First-principles data

Formula & Symmetry & Functional & Net moment per formula unit [μB] \\
\hline
LiScHf$_{2}$N$_{4}$ & I-4m2, no. 119 & GGA-PBEsol & 0.00 \\